Computed values

r2SCAN+rVV10 predicts that LiPb2Br4Cl (C2/m) has an average electron effective mass of 0.38 m₀.
HSE06 + spin-orbit coupling gives holes in the valence band of Sr4Bi2O (P21/m) a maximum PF/τ at 300 K with a Seebeck coefficient of at least 100 μV/K in magnitude of 2.7 ×10¹⁰ W/(m K² s).
rev-vdW-DF2 predicts that Sb8Se9 (R-3m) (+2% (0001) biaxial strain) has a strain energy per atom of 5.333 meV/atom and a direction-averaged in-plane stress σ_ip (positive for tension) of 1.549 GPa.
r2SCAN+rVV10 predicts that Mg2Al2Te5 (P-3m1) has an average Mg Bader charge of 1.64 e, an average Al Bader charge of 1.96 e and an average Te Bader charge of -1.44 e.
r2SCAN+rVV10 gives glassy Al0.54Ba0.25Si0.16B0.05O1.46 (remark: a learned potential made the glass) a Cahill-Watson-Pohl minimum thermal conductivity at T = 300 K of 0.90 W/m-K, a high-temperature limit of the Cahill-Pohl minimum thermal conductivity of 1.0 W/m-K, a P-wave velocity V_P of 5.22 km s⁻¹ and a shear sound velocity of 2.79 km s⁻¹.
optB86b-vdW gives Ta5Se2 (I4/mmm) a ΔH_f of -0.40 eV/atom.
r2SCAN+U predicts that Bi2NiMnO6 (R3) has a ΔE_hull of 17 meV/atom, a mass density of 8.80 g cm⁻³ and a formation energy with SOC of -1.400 eV/atom.
r²SCAN predicts that the 189Os Mössbauer effect in PaOsSn (P-62m) has a mean IS (rel. to Ir-189 source) of -0.79 mm/s.
r2SCAN+rVV10 with HSE06 band edges predicts that a SrNb2O6(010)/Ge(110) junction has a valence band offset E_v(SrNb2O6) − E_v(Ge) of -4.37 eV and a conduction band offset E_c(SrNb2O6) − E_c(Ge) of -0.54 eV.
r2SCAN+U predicts that cobaltaustinite (CaCo(AsO4)(OH)) has an electron DOS effective mass of 0.50 m₀, an effective conduction band density of states (300 K) of 8.9e+18 cm^-3, an energy of the next same-spin conduction band above the lowest conduction band of 0.27 eV, an effective mass (holes) of 3.3 m₀, a hole density-of-states effective mass of 7.5 m₀ and a valence band effective density of states N_v at 300 K of 5.2e+20 cm^-3.
r2SCAN+rVV10 gives LiPb(01-12) on Pt2Si(101) a work of separation of 1.92 J/m^2, a closest atomic contact across the interface of 2.66 Å and a work function of LiPb minus that of Pt2Si of -1.18 eV.
r2SCAN+rVV10 predicts that TiN(001) on SiC(110) (zinc blende structure) (remark: this method failed its lab check) has a work of separation of 1.75 J/m^2, a metal–substrate work of adhesion W_a (not exceeding 2σ_metal) of 1.75 J/m^2 and an equilibrium contact angle of 91 °.
r²SCAN gives CaSi2B2O8 (P-1) (evaluated at temperature T = 600 K) an intragranular κ_lat along the a axis (grain size 100 nm) of 3.0 W/m-K, a grain-interior phonon thermal conductivity parallel to b at 100 nm grain size of 2.8 W/m-K and a c-axis lattice thermal conductivity of a single 100 nm grain of 2.9 W/m-K.
r²SCAN predicts that Ag2GeSiS4 (Pmn21) has a theoretical electronic band gap E_g in the nonpolar reference state of 0.96 eV.
r2SCAN+rVV10 gives Mg(0001) on InSe(0001) (P63/mmc) a closest atomic contact across the interface of 2.86 Å and a dipole potential step across the interface of -0.42 eV.
r²SCAN predicts that TaRuRhZn (F-43m) has a DOS at E_F with SOC of 0.08 per eV per atom and an atomisation energy per atom including spin-orbit effects of 5.67 eV/atom.
r2SCAN+rVV10 shifted to the HSE06 gap gives Rb3La2AcTe6 (C2/m) a theoretical onset energy in excess of the band gap E_g of 0.47 eV, a photon energy hν at the 10 per micron onset of direct absorption of 2.92 eV, an α at 589 nm (direct transitions only) of 0.00 per μm and an ideal solar cell efficiency for a 0.5 μm thick absorber with direct absorption only of 5.8 %.
r²SCAN predicts that Cs2MgF4 (I4/mmm) has a bulk modulus B of 38 GPa.
r²SCAN gives Mn4Pd8MgGaBi2 (C2/m) a bulk modulus B of 113 GPa.
r²SCAN predicts that K2Pt(H2O2)(CN)4 (C2/c) has a ΔE_hull of 330 meV/atom, a cohesive energy (E_coh) of 4.83 eV/atom, a mass density of 2.89 g cm⁻³ and a formation energy with SOC of -0.341 eV/atom.
r2SCAN+rVV10 predicts that C8H3ClN3OS4 (Pna21) has a main component V_zz of the EFG tensor at O of -14.6 ×10²¹ V/m², a quadrupole asymmetry parameter for oxygen of 0.37, a magnitude of the O quadrupole coupling constant of 9.05 MHz, a highest nuclear quadrupole resonance frequency of oxygen of 2.65 MHz, a main component V_zz of the EFG tensor at Cl of 35.2 ×10²¹ V/m² and a quadrupole asymmetry parameter for chlorine of 0.06.
r²SCAN predicts that Na4Co7O16 (P21) has a Debye temperature from elastic wave velocities of 451.9 K.
r²SCAN predicts that Fr2LiAsO4 (Cmc21) has a theoretical bandgap energy of 4.25 eV.
r²SCAN gives amorphous Zr53Cu20Ni16Ta11 (remark: a learned potential made the glass) a specific heat capacity in the harmonic approximation at 100 K of 0.196 J/(g K), a specific heat capacity in the harmonic approximation at 150 K of 0.235 J/(g K), a specific heat capacity in the harmonic approximation at 200 K of 0.251 J/(g K), a specific heat capacity in the harmonic approximation at 250 K of 0.260 J/(g K), a specific heat capacity in the harmonic approximation at 300 K of 0.265 J/(g K) and a specific heat capacity in the harmonic approximation at 400 K of 0.269 J/(g K).